## Th4PdPt3 [Pmm2, orthorhombic]
r²SCAN results
interband contribution to ε_2 at 0.5 eV: 60
interband contribution to ε_2 at 0.75 eV: 38
interband contribution to ε_2 at 1 eV: 35
interband contribution to ε_2 at 1.25 eV: 26
interband contribution to ε_2 at 1.5 eV: 21
interband contribution to ε_2 at 2 eV: 14

## TaNiP [Pnma, orthorhombic]
r²SCAN results
interband contribution to ε_2 at 0.5 eV: 75
interband contribution to ε_2 at 0.75 eV: 54
interband contribution to ε_2 at 1 eV: 38
interband contribution to ε_2 at 1.25 eV: 29
interband contribution to ε_2 at 1.5 eV: 23
interband contribution to ε_2 at 2 eV: 19

## SrMgSn [P4/nmm, tetragonal]
r²SCAN results
interband contribution to ε_2 at 3 eV: 17
interband contribution to ε_2 at 5 eV: 4.4

## V3P [I-4, tetragonal]
r²SCAN results
interband contribution to ε_2 at 3 eV: 19
interband contribution to ε_2 at 5 eV: 10

## Ba2Ru4Ge3As [Amm2, orthorhombic]
r²SCAN results
interband contribution to ε_2 at 3 eV: 11
interband contribution to ε_2 at 5 eV: 5.9

## ScAg2Zn [F-43m, cubic]
r²SCAN results
interband contribution to ε_2 at 0.5 eV: 46
interband contribution to ε_2 at 0.75 eV: 35
interband contribution to ε_2 at 1 eV: 31
interband contribution to ε_2 at 1.25 eV: 20
interband contribution to ε_2 at 1.5 eV: 15
interband contribution to ε_2 at 2 eV: 7.8

## SrMgPdGa2 [Imm2]
r²SCAN results
interband contribution to ε_2 at 0.5 eV: 46
interband contribution to ε_2 at 0.75 eV: 34
interband contribution to ε_2 at 1 eV: 25
interband contribution to ε_2 at 1.25 eV: 27
interband contribution to ε_2 at 1.5 eV: 26
interband contribution to ε_2 at 2 eV: 17